monoclinic Pb2VO(AsO4)2 (P21/c, No. 14) was studied in r2SCAN+U shifted to the HSE06 gap, where its calculated optical absorption onset relative to Eg equals 1.40 eV, its threshold energy for direct absorption of 10 per micrometer equals 4.99 eV, its direct absorption coefficient at 589 nm equals 0.00 per μm and its photovoltaic efficiency limit of a 0.5 μm film from direct optical transitions equals 1.3 %.

monoclinic K2Tc3Se6 (C2/c, No. 15) was studied in r²SCAN, where its E above hull equals 0.0 meV/atom, its atomization energy per atom equals 4.13 eV/atom and its crystal density equals 5.18 g/cm^3.

Within r²SCAN, Ba2Ag2Al (C2/c) is found to have an elastic stiffness constant C11 of 38.7 GPa, an elastic stiffness constant C12 of 15.6 GPa, an elastic stiffness constant C13 of 24.9 GPa, an elastic stiffness constant C22 of 50.4 GPa, an elastic stiffness constant C23 of 25.4 GPa and an elastic stiffness constant C33 of 52.7 GPa.

orthorhombic Ca2Cu2In (Immm, No. 71) was studied in r²SCAN, where its DOS within ~0.2 eV of EF equals 0.395 states/eV per atom.